First-principles data

- C$_3$H$_5$NSe$_2$ [P$\bar{1}$]: rVV10 conventional cell volume (Z = 2) 281.9 Å³
- La$_3$Zn$_2$N$_3$P$_2$ [I4/mmm]: DFT (r2SCAN) conventional cell volume (Z = 2) 340.7 Å³
- AuCuCoSn [Ama2]: DFT-PBEsol conventional cell volume (16 atoms) 235.6 Å³
- ScMg$_2$Co$_9$ [R$\bar{3}$m]: DFT (r2SCAN) conventional cell volume (hexagonal axes, Z = 3) 470.2 Å³
- pyrite-type ruthenium dioxide: DFT-PBEsol conventional cell volume (Z = 4) 111.8 Å³
- Mg$_6$S$_5$Se [C2/m]: MACE-MPA-0 (machine-learned potential) conventional cell volume 437.6 Å³, number of atoms in the cell 24, volume per atom 18.23 Å³
- Mg$_2$ScAs$_2$ [P$\bar{3}$m1]: DFT-PBEsol conventional cell volume 102.1 Å³, number of atoms in the cell 5
- BaNi$_3$P [I4mm]: r²SCAN+rVV10 conventional cell volume (Z = 2) 160.0 Å³
- Cs$_2$AgCuO$_2$ [C2/m]: DFT-PBE conventional cell volume (Z = 2) 346.0 Å³
- MoRuIrO$_6$ [P3m1]: DFT-PBEsol conventional cell volume 85.87 Å³, number of formula units Z 1
- SrCuSn$_2$ [Cmcm]: DFT (r2SCAN) conventional cell volume 407.5 Å³, number of formula units Z 4, volume per atom 25.47 Å³
- Mn$_2$Ni$_2$Be [P4/mmm]: r²SCAN+rVV10 conventional cell volume (Z = 2) 108.6 Å³, volume per atom 10.86 Å³
- MgFe$_2$B$_2$ [I4/mmm]: DFT-PBEsol conventional cell volume (10 atoms) 97.60 Å³
- Y$_2$HfIrSi$_2$ [P$\bar{4}$m2]: SevenNet-0 (machine-learned potential) conventional cell volume 122.0 Å³, number of atoms in the cell 6
- TeI$_6$ [P2$_1$/m]: r²SCAN+rVV10 conventional cell volume (Z = 2) 655.1 Å³
- InGa$_3$Sb$_4$ [Pmn2$_1$]: hybrid DFT (HSE06) conventional cell volume 485.3 Å³, number of formula units Z 2, volume per atom 30.33 Å³
- Lu$_2$VN$_2$S$_2$ [I4$_1$/acd]: DFT (r2SCAN) conventional cell volume 835.0 Å³, number of formula units Z 8, volume per atom 14.91 Å³
- Rh$_4$AgLi [Pmmm]: DFT-PBEsol conventional cell volume (6 atoms) 82.22 Å³, volume per atom 13.70 Å³
- CsCl-type TiOs: r²SCANh conventional cell volume (2 atoms) 29.10 Å³, volume per atom 14.55 Å³
- NpRu$_3$B$_2$ [P6/mmm]: DFT (r2SCAN) conventional cell volume (6 atoms) 78.18 Å³
- MgCd$_2$HgSe$_4$ [I$\bar{4}$2m]: DFT (LDA) conventional cell volume 427.7 Å³, number of formula units Z 2
- SrMgAg$_2$ [P6$_3$/mmc]: r²SCAN+rVV10 conventional cell volume (Z = 2) 203.9 Å³, volume per atom 25.49 Å³
- CsSnSe$_2$S [P$\bar{1}$]: r²SCAN+rVV10 conventional cell volume 318.8 Å³, number of formula units Z 2
- Mg$_2$CoZn$_2$Cd [C2/m]: PET-OMat-S (machine-learned potential) conventional cell volume (Z = 2) 202.5 Å³
- matlockite-type bismuth oxychloride: DFT (LDA) conventional cell volume (Z = 2) 108.1 Å³
- MgZrPd4Zn2 [P4/mmm]: DFT (r2SCAN) conventional cell volume (Z = 1) 124.2 Å³
- TaW3S5Te3 [P3m1]: r²SCAN+D3(BJ) conventional cell volume 250.4 Å³, number of formula units Z 1
- Li$_6$Mg$_2$Cd$_3$ZnTe$_6$Br$_6$ [Pm]: DFT (r2SCAN) conventional cell volume 717.1 Å³, number of atoms in the cell 24
- Ca$_3$O$_2$ [P4/nmm]: DFT (r2SCAN) conventional cell volume 1589 Å³, number of atoms in the cell 80, volume per atom 19.86 Å³
- MoSi3 [P21/m]: DFT (r2SCAN) conventional cell volume 1203 Å³, number of formula units Z 20
- TlAlTe$_2$ [I$\bar{4}$2d]: HSEsol conventional cell volume (16 atoms) 533.6 Å³
- SrClI [P3m1]: r²SCAN+rVV10 conventional cell volume (Z = 1) 111.7 Å³